Simulation summary

[SevenNet-0 (machine-learned potential)] Mn2HfSb2 (space group No. 139) (remark: without LO-TO splitting): highest phonon wavenumber at q = 0 (without LO–TO splitting) = 224 cm⁻¹
[r2SCAN] In2RhLi (space group No. 225): free-carrier plasma frequency = 7.19 eV, √⟨v_F²⟩ = 9.78 ×10⁵ m/s, ρ_0λ product = 9.43 ×10⁻¹⁶ Ω m²
[r2SCAN+rVV10] PtAgTe4 (space group No. 12): average Ag Bader charge = 0.07 e, average Pt Bader charge = -0.43 e, average Te Bader charge = 0.09 e
[r2SCAN+rVV10] amorphous InSiOx (In:Si = 90:10) (remark: a learned potential made the glass): mass per unit volume = 6.47 g/cm3
[r2SCAN+rVV10] BiTe (space group P-3m1), (0001) surface, ending in Te over Bi, Te, Bi, Te and Bi: surface energy per unit area = 0.15 J/m2
[r2SCAN] Nb3Mo4 (space group R-3) (remark: metallic, and in good metals electrons carry most of the heat): K/μ = 2.61, longitudinal speed of sound = 6.06 km s⁻¹, shear-wave speed c_s = 3.05 km s⁻¹, average elastic wave velocity v_m = 3.42 km s⁻¹, Θ_D = 400 K, amorphous limit of the lattice thermal conductivity = 1.0 W m-1 K-1
[r2SCAN+rVV10] (2 1 0) rock-salt PbTe surface (space group No. 225), a half-occupied layer of PbTe termination above PbTe: mean tensile surface stress (τ_11 + τ_22)/2 = 0.3 N/m
[MS-PBEl] Ga5IrFe4 (space group No. 123): density of states within about 0.2 eV of the Fermi energy = 0.606 states/eV per atom, degree of spin polarisation around E_F = -36.79 %, largest on-site spin moment = 1.613 Bohr magnetons
[r2SCAN with HSE06 band edges] Co on a CdTe(110) substrate (remark: this method failed a lab check: a barrier's change between two contacts on one III–V crystal; this method failed a lab check: a barrier's change between two nitrides or other such compounds on Si or Ge): φ_Bn = 0.23 eV, φ_Bp = 1.02 eV [measured: Co on CdTe: Schottky barrier for electrons = 0.7 eV (single crystal, n-type, chemically etched (Br in methanol) surface, approximate, I-V)]
[PBEsol] Ir5Lu2B4 (space group No. 69): density of states within about 0.4 eV of the Fermi energy = 0.263 states/eV per atom, Voigt–Reuss–Hill shear modulus = 117.9 GPa, E_VRH = 303.3 GPa, Poisson's ratio (Voigt–Reuss–Hill average) = 0.286, polycrystalline longitudinal sound velocity = 5.061 km s⁻¹, isotropic aggregate V_S = 2.769 km s⁻¹
[r2SCAN] RbInF4·2H2O (space group No. 15): conduction-band density-of-states effective mass = 0.57 mₑ, effective density of states for electrons at room temperature = 1.1e+19 cm⁻³, energy separation between the two lowest conduction bands = 1.93 eV, valence-band hole effective mass = 8.8 mₑ, hole density-of-states effective mass = 6.8 mₑ, valence-band effective DOS at room temperature = 4.5e+20 cm⁻³
[r2SCAN with HSE06 band edges] monoclinic TiBa2O4, V_Ba, 4e site (0.31, 0.16, 0.07) (remark: further charges may be stable): PL FWHM (300 K, electron capture, initial charge -1) = 0.70 eV